Calculated properties

When ZnCr₂F₁₂ (R3̄) is calculated with r²SCAN+U (remark: the magnetic order is undecided), the total magnetic moment is 2.00 μB per formula unit.
We ran r2SCAN meta-GGA on Ca₂Hg₃Tl₃ (Im3̄m) and found that its total magnetic moment is 0.00 μB per formula unit.
When Fe₆GaSi (P6̄m2) is calculated with PBEsol+SOC (remark: another spin order may be lower), the total magnetic moment is 12.12 μB per formula unit.
We ran r2SCAN meta-GGA on V2Be3Ge (P63/mmc) and found that its total magnetic moment is 0.00 μB per formula unit.
When PdBi2 (Pa-3) is calculated with r2SCAN meta-GGA, the total magnetic moment is 0.00 μB per formula unit.
When alpha-beryllium dihydride is calculated with r2SCAN meta-GGA, the total magnetic moment is 0.00 μB per formula unit.
We ran r2SCAN meta-GGA on Sr₃CaAu (Cm) and found that its total magnetic moment is 0.2 μB per formula unit.
We ran r2SCAN meta-GGA on La₂CoPt₃As₄ (P4̄m2) and found that its total magnetic moment is 1.51 μB per formula unit.
When Ag₂Zn₃O₄ (P3m1) is calculated with r2SCAN meta-GGA (remark: the magnetic order is undecided), the total magnetic moment is 0.51 μB per formula unit.
When BaMn₂Bi₂ (I4/mmm) is calculated with DFT-LDA, the total magnetic moment is 0.00 μB per formula unit.
We ran r²SCAN+rVV10 on NaGe3P3 (P4/m) and found that its total magnetic moment is 0.00 μB per formula unit.
We ran r2SCAN meta-GGA on Mg₁₀Hg₂B₁₈O₃₉ (P3m1) and found that its total magnetic moment is 0.00 μB per formula unit.
We ran r²SCAN+rVV10 on PdNpCl6 (C2/m) and found that its total magnetic moment is 0.00 μB per formula unit.
We ran r²SCAN+rVV10 on lanthanum platinum borocarbide (I4/mmm) and found that its total magnetic moment is 0.00 μB per formula unit.
When Sr7Pt8GaOF47 (P1) is calculated with r²SCAN0, the total magnetic moment is 0.00 μB per formula unit.
We ran SOGGA on MoNbSeTe₃ (P3m1) and found that its total magnetic moment is 0.25 μB per formula unit.